Simulation summary

AgSnSb [F-43m] was studied in PET-OMat-S+D3(BJ) (machine-learned potential), where its E$_{f}$ equals 0.0 eV atom⁻¹.
C$_{3}$H$_{4}$KN$_{3}$O$_{4}$ [C2/m] was studied in r2SCAN+rVV10, where its E$_{f}$ equals -0.9 eV atom⁻¹.
Zr$_{3}$N$_{4}$ [Pnma] was studied in DFT (r2SCAN), where its E$_{f}$ equals -1.8 eV atom⁻¹.
Within r2SCAN+rVV10, Cs2BaPaSe4 [P2/m] is found to have an E$_{f}$ of -1.8 eV atom⁻¹.
Mg2Pt4CuSi3 [P-4m2] was studied in DFT (r2SCAN), where its E$_{f}$ equals -0.6 eV atom⁻¹.
Within DFT (r2SCAN), ZrFeAs [Pnma] is found to have an E$_{f}$ of -0.8 eV atom⁻¹.
Within rVV10, Si$_{2}$SeS$_{3}$ [P2$_{1}$] is found to have an E$_{f}$ of -0.7 eV atom⁻¹.
Within hybrid DFT (HSE06), TiTaCu$_{2}$Ge$_{4}$ [P4mm] (remark: doubtful: it includes the strain energy of another functional's geometry) is found to have an E$_{f}$ of -0.3 eV atom⁻¹.
Ca$_{2}$B$_{6}$O$_{11}$ [P2$_{1}$/c] was studied in DFT (r2SCAN), where its E$_{f}$ equals -2.9 eV atom⁻¹. Measurements on Ca2B6O11 (phase not stated) find a formation enthalpy of -1290 kcal/mol (single crystal, 298 K).
Ti$_{6}$Mn$_{5}$Pt [Immm] was studied in DFT (r2SCAN), where its E$_{f}$ equals -0.3 eV atom⁻¹.
Within r2SCAN+rVV10, Na$_{3}$Mg$_{2}$PaTe$_{6}$ [C2/m] is found to have an E$_{f}$ of -1.1 eV atom⁻¹.
Within DFT (r2SCAN), V$_{2}$Mn$_{3}$Ru$_{3}$ [R3m] is found to have an E$_{f}$ of -0.2 eV atom⁻¹.
Within DFT (r2SCAN), MnNi5Al [P4/mmm] (remark: not the ground state; doubtful) is found to have an E$_{f}$ of -0.1 eV atom⁻¹.
Within AM05, SrCa$_{3}$Se$_{8}$ [P2] is found to have an E$_{f}$ of -1.3 eV atom⁻¹.
Within r2SCAN+rVV10, Bi$_{3}$B$_{4}$Br$_{5}$ [P1] is found to have an E$_{f}$ of -0.4 eV atom⁻¹.
Mg$_{2}$Cd$_{3}$HgS$_{6}$ [P3m1] was studied in PET-OMat-S (machine-learned potential), where its E$_{f}$ equals -0.8 eV atom⁻¹.